First-principles data

According to r²SCAN, Sr5Sn2P6 in Pbam has a total spin moment per formula unit of 0.00 μB. At the PBE level, B1 Lu2 S3 Ti2 in P-3m1 shows a net magnetic moment of 0.00 μB/formula unit. According to r²SCAN, Li4In in R-3m has a total spin moment of 0.00 μB/formula unit. At the r²SCAN+U level, Ba7Fe8PdAs16O44 in Pm shows a magnetic moment of 0.00 μB/formula unit. At the r²SCAN+U level, Zn2NiV3O8 in C2 shows a net moment of 0.00 μB/formula unit. At the LAK level, Co1 Mn1 Ni6 in P4/mmm shows a magnetic moment per formula unit of 10.30 μB. According to r²SCAN, Au1 Mo1 Zr2 in P4/mmm has a net moment of 0.00 μB per formula unit. According to optB86b-vdW, HoO(NO3) in Aem2 (remark: 4f moments left out) has a net moment per formula unit of 0.00 μB. According to MVS, NaPuCO5 in P63/mmc (remark: other calculations of this phase find no net moment) has a total magnetic moment per formula unit of 3.00 μB. At the PBEsol level, Si3 Ti3 V2 in P6₃/mcm shows a total magnetic moment per formula unit of 0.00 μB. According to r²SCAN, Lu3SiC in Pm-3m has a magnetic moment of 0.00 μB/formula unit. At the HSE06 level, Ge1 Ni1 Tm1 in P6₃/mmc (remark: another spin order may be lower) shows a net moment per formula unit of 1.98 μB. According to LDA, Mn3 P4 in Immm (remark: another spin order may be lower) has a total spin moment per formula unit of 3.81 μB. According to r²SCAN, Ag2 O6 Te1 Ti1 in R3 has a magnetic moment per formula unit of 0.00 μB. According to optB86b-vdW+U, half-Heusler ErPtBi (remark: another spin order may be lower) has a total spin moment per formula unit of 3.03 μB. According to HSE06, Ca1 Co4 La1 P4 in P4/mmm has a net magnetic moment per formula unit of 3.55 μB. At the r²SCAN level, Al1 Cl1 S1 in P2₁3 shows a total spin moment of 0.00 μB per formula unit. According to r²SCAN, Ag1 K1 O6 Ta2 in R32 has a total magnetic moment of 0.00 μB/formula unit. According to r²SCAN, Eu1 P2 Ru2 in I4/mmm has a net moment of 6.86 μB per formula unit. According to r²SCAN, Ag1 O4 Re1 in F-43m has a net moment of 0.00 μB/formula unit. At the r²SCAN+rVV10 level, Cu2 Te3 in C2/m shows a total spin moment of 0.00 μB per formula unit. According to r²SCAN, Fe2 O9 Se3 in P6₃/m has a net magnetic moment per formula unit of 0.00 μB. According to r²SCAN, Bi1 Rh1 Sc1 in F-43m has a magnetic moment of 0.00 μB/formula unit. According to r²SCAN, Ca3MgSi2O8 in P21/c has a magnetic moment of 0.00 μB per formula unit.